r²SCAN gives CuZrF6 (C2/m) an average electron effective mass of 37.00 m0.